DFT results

Compound	Symmetry	Theory	r2SCAN-calculated gap including spin-orbit effects [eV]
Cu$_2$HgSSiTe$_3$	Cm, no. 8	r2SCAN + spin-orbit coupling	0.17
Cl$_5$Fr$_2$NbS	I4mm, no. 107	r2SCAN + spin-orbit coupling	2.20
Ca$_3$Cu$_2$Mg$_2$P$_4$	P-3m1, no. 164	r2SCAN + spin-orbit coupling	0.53
Hf2Pd2InBi	I-42d	r2SCAN + spin-orbit coupling	0.38
O$_7$P$_2$Sb	P2$_1$/c, no. 14	r2SCAN + spin-orbit coupling	3.31
C$_{11}$H$_9$Cl$_2$NO$_5$	P-1, no. 2	r2SCAN + spin-orbit coupling	1.60
C$_2$H$_6$NO$_4$RbS$_2$	P2$_1$/c, no. 14	r2SCAN + spin-orbit coupling	6.09
SSeTlY	P-6m2, no. 187	r2SCAN + spin-orbit coupling	1.25
Hf15SiO32	P1	r2SCAN + spin-orbit coupling	4.73
Br$_6$InKTl$_2$	R-3, no. 148	r2SCAN + spin-orbit coupling	3.11
CsF$_3$Sn	Pnma, no. 62	r2SCAN + spin-orbit coupling	4.10
In$_2$N$_2$Sr	P6$_3$/mmc, no. 194	r2SCAN + spin-orbit coupling	0.62
C19H13BrO3S	P-1	r2SCAN + spin-orbit coupling	2.90
AsBeH	Pmc2$_1$, no. 26	r2SCAN + spin-orbit coupling	0.35
AgBiLa$_2$S$_5$	Pnma, no. 62	r2SCAN + spin-orbit coupling	1.36
Ba(IO3)2	C2/c	r2SCAN + spin-orbit coupling	4.09